We ran r²SCAN on Hf2ZrNi4Bi4 (space group I-42m, tetragonal) and found that its compression modulus is 107 GPa.

When ordered Sr0.5Ca0.5Ge2 (space group Immm, orthorhombic) is calculated with r²SCAN, the compression modulus is 48 GPa.

When Ba2TaNO3 (space group Cmcm, orthorhombic) is calculated with SevenNet-0 (machine-learned potential), the compression modulus is 88 GPa.

When Rb5GeP3 (space group Pnma, orthorhombic) is calculated with r2SCAN+rVV10, the compression modulus is 20 GPa.

When Zr3O (space group R32, rhombohedral) is calculated with r²SCAN, the compression modulus is 141 GPa.

When ordered Ba0.5Sr0.5O (space group P-6m2, hexagonal) (3 + 3 superlattice) is calculated with r²SCAN, the compression modulus is 82 GPa.

When TiTaCr4 (space group F-43m) is calculated with r²SCAN, the compression modulus is 236 GPa.

We ran r2SCAN+rVV10 on AgCuI2 (space group I-42d, tetragonal) and found that its compression modulus is 39 GPa.

We ran r²SCAN on Sc4IrAl (space group F-43m) and found that its compression modulus is 86 GPa.

When CuSiF6·4H2O (space group P21/c, monoclinic) is calculated with r2SCAN+rVV10, the compression modulus is 34 GPa.

When Hf7TaNi4 (space group Imma, orthorhombic) is calculated with r²SCAN, the compression modulus is 144 GPa.

When ordered Hg0.3125Cd0.6875P2 (space group P1, triclinic) is calculated with r2SCAN+rVV10, the compression modulus is 65 GPa.

We ran r²SCAN on Pm5Ag3 (space group P4/mmm, tetragonal) and found that its compression modulus is 52 GPa.

We ran PBEsol on Sm8RhPd7Sb16 (space group I-4m2, tetragonal) and found that its compression modulus is 78 GPa.

When InAl4Sb2As3 (space group I-4m2) is calculated with PBEsol, the compression modulus is 60 GPa.

When rock-salt RbI (space group Fm-3m) is calculated with BEEF-vdW, the compression modulus is 10 GPa. When RbI (Fm-3m) is measured, the bulk modulus is 10.6 GPa (300 K).

We ran r²SCAN on BaCa2F6 (space group C2/m, monoclinic) and found that its compression modulus is 40 GPa.

We ran PET-MAD-S 1.6 (machine-learned potential) on Li2HgPbTe4 (space group I-42m) and found that its compression modulus is 26 GPa.

When Ca3Cu4 (space group Cmcm) is calculated with r²SCAN, the compression modulus is 51 GPa.

When SrPtTeO6 (space group P312) is calculated with r²SCAN, the compression modulus is 108 GPa.

We ran r²SCAN on Au7Zn (space group Fm-3m, cubic) and found that its compression modulus is 149 GPa.

We ran r²SCAN on Mg14AgSn (space group P4/mmm, tetragonal) and found that its compression modulus is 43 GPa.

We ran r²SCAN on TiTa2Ir9 (space group P4/mmm, tetragonal) and found that its compression modulus is 340 GPa.

We ran r²SCAN on AgGe2SiAs4 (space group Fmm2, orthorhombic) and found that its compression modulus is 59 GPa.